{"formula": "cubic CuIn5S8", "sg": "F-43m, No. 216", "xc": "r2SCAN+rVV10", "bulk modulus K [GPa]": 80}
{"formula": "trigonal BaCaPt2Zn2", "sg": "P-3m1, No. 164", "xc": "r²SCAN", "bulk modulus K [GPa]": 65}
{"formula": "tetragonal GeSi3C4", "sg": "I-42m, No. 121", "xc": "r²SCAN", "bulk modulus K [GPa]": 218}
{"formula": "cubic MgPdCuGe", "sg": "F-43m, No. 216", "xc": "GAM", "bulk modulus K [GPa]": 86}
{"formula": "hexagonal Sr2Sn3O8", "sg": "P63mc, No. 186", "xc": "r²SCAN", "bulk modulus K [GPa]": 107}
{"formula": "tetragonal Nb8Au", "sg": "I4/mmm, No. 139", "xc": "PET-OMAD-S (machine-learned potential)", "bulk modulus K [GPa]": 161}
{"formula": "BaY2Si3O10", "sg": "P21/m", "xc": "r²SCAN", "bulk modulus K [GPa]": 100}
{"formula": "Y5BiSb4", "sg": "R-3m", "xc": "r2SCAN+rVV10", "bulk modulus K [GPa]": 65}
{"formula": "Ti2Ge", "sg": "P-62m", "xc": "r²SCAN", "bulk modulus K [GPa]": 141}
{"formula": "orthorhombic Co2C", "sg": "Pnnm, No. 58", "xc": "r²SCAN", "bulk modulus K [GPa]": 246}
{"formula": "tetragonal CuMg6ZnO8", "sg": "P4/mmm, No. 123", "xc": "r²SCAN", "bulk modulus K [GPa]": 175}
{"formula": "Sc3SbP", "sg": "Pmmn", "xc": "r²SCAN", "bulk modulus K [GPa]": 84}
{"formula": "tetragonal TiCo2Rh", "sg": "P4/mmm, No. 123", "xc": "MACE-MPA-0 (machine-learned potential)", "bulk modulus K [GPa]": 182}
{"formula": "C16H17NO2S", "sg": "P21", "xc": "r2SCAN+rVV10", "bulk modulus K [GPa]": 11}
{"formula": "Tb3Cu3Sb4", "sg": "I-43d", "xc": "r²SCAN", "bulk modulus K [GPa]": 84}
{"formula": "monoclinic ZrTi5C3", "sg": "C2/m, No. 12", "xc": "r²SCAN", "bulk modulus K [GPa]": 185}